First-principles data

According to a dielectric-dependent hybrid+SOC, the KSbO$_{3}$/Pb$_{0.5}$Ba$_{0.5}$TiO$_{3}$ interface (substrate: SrTiO$_{3}$(001)) has a valence-band offset (first layer minus the second layer) of -1.52 eV, a theoretical energy gap of the first layer of 1.44 eV and a theoretical energy gap of the second layer of 2.46 eV.
At the PBEsol level, Ti$_{2}$Te (I4/mmm, No. 139) shows a cell volume per atom of 18 A^3/atom.
According to r2SCAN, Au$_{9}$Ag$_{2}$Ca (R$\bar{3}$m, No. 166) has a plasma frequency ω$_{p}$ of 5.76 eV, a Fermi-surface rms average of v$_{F}$ of 9.68 ×10⁵ m/s, a product of resistivity and mean free path of 14.9 ×10⁻¹⁶ Ω m², a lowest free-carrier plasma energy of 5.30 eV, a largest principal plasma frequency of 6.60 eV and a ρλ product along the best axis of 11.5 ×10⁻¹⁶ Ω m².
At the r2SCAN level, Ti$_{2}$CN (R$\bar{3}$m, No. 166) shows an energy released upon reaction with solid Ni of 0.00 eV per Ni atom and a relative mass increase Δm/m$_{0}$ for the first Ni uptake step of 0.0 %.
At the r2SCAN+rVV10 level, AlP(100) with a TiO$_{2}$(112) [I4$_{1}$/amd] overlayer shows a minimum distance across the interface d$_{min}$ of 1.80 Å.
According to r2SCAN, PtLiNaO$_{3}$ (P2$_{1}$/m, No. 11) has a cell volume per atom of 11 A^3/atom.
At the r2SCAN level, Os$_{2}$Ac$_{3}$O$_{10}$ (C2/m, No. 12) shows a number of electrons in occupied 6d states per Ac atom of 1.0, a mean energy of the filled actinium 6d states measured from the Fermi level of -3.99 eV, a number of electrons in occupied 5f states per Ac atom of 0.4, a mean energy of the filled actinium 5f states measured from the Fermi level of -3.46 eV, a number of electrons in occupied 5d states per Os atom of 5.2 and a mean energy of the filled osmium 5d states measured from the Fermi level of -5.32 eV.
According to r2SCAN, Mo$_{5}$Nb$_{3}$ (Imm2, No. 44) has an unscreened plasma energy of the conduction electrons of 6.99 eV, a minimum unscreened ħω_p over polarizations of 6.08 eV, a lowest plasmon energy ħω_pl of 11.12 eV, a quasi-static Q$_{LSPR}$ (−ε$_{1}$/ε$_{2}$) at 633 nm of 0.12, a total solar absorptance of an opaque surface of 32 % and a light transmittance τ$_{v}$ of a 10 nm layer of 14 %.